DFT results

Calculations on Sc2InS in R3m with r²SCAN yield a conventional cell volume (hexagonal axes) of 251.9 Å³ and a number of atoms in the cell of 12.

Calculations on In2GaAlP4 in R3m, #160 with PBE0+SOC yield a cell volume V (hexagonal axes) of 550.4 Å³ and a number of formula units Z of 3.

With B3LYP, we obtain for Li3GeBO5 in P21/c a conventional cell volume (Z = 4) of 366.0 Å³.

With r²SCAN, we obtain for Zr3Ni3Sb4 in I-43d, #220 a cell volume of 751.6 Å³ and a number of formula units Z of 4.

With LAK, we obtain for BaIr in P63/mmc, #194 a cell volume of 127.1 Å³ and a number of formula units Z of 2.

With r2SCAN+rVV10, we obtain for MgZn4Te5 in I-4, #82 a volume of the conventional unit cell (20 atoms) of 582.2 Å³ and a volume per atom of 29.11 Å³.

Calculations on Ti2TeSe6 in C2/m, #12 with rev-vdW-DF2 yield a unit-cell volume (Z = 2) of 439.3 Å³.

Calculations on PbLaS2F in P4/nmm, #129 with r2SCAN+SOC yield a unit cell volume of 242.7 Å³ and a number of formula units Z of 2.

Calculations on SrIn4 in C2/m, #12 with r²SCAN yield a volume of the unit cell (10 atoms) of 291.7 Å³.

With r²SCAN, we obtain for Pd3Se in Cmcm, #63 a volume of the conventional unit cell (Z = 4) of 266.6 Å³.

Calculations on L21 ZnCo2Ge with SevenNet-0 (machine-learned potential) yield a volume of the conventional unit cell (Z = 4) of 189.7 Å³.

With GGA-PBEsol, we obtain for Sr2Mg3CdSb2Bi2 in Cm, #8 a unit cell volume of 608.4 Å³ and a number of atoms in the cell of 20.

With GGA-PBEsol, we obtain for Lu2Sc2Co in Pbcm a unit-cell volume of 438.6 Å³ and a number of atoms in the cell of 20.

With r²SCAN, we obtain for ZrNbN2 in Pmmn, #59 a volume of the conventional unit cell of 91.10 Å³ and a number of formula units Z of 2.

With SOGGA, we obtain for Hf2InN in R-3m, #166 a cell volume V (hexagonal axes) of 195.2 Å³, a number of atoms in the cell of 12 and a volume per atom of 16.26 Å³.

With r²SCAN, we obtain for Co9Ge4B2 in I-42m, #121 a volume of the unit cell (30 atoms) of 320.7 Å³.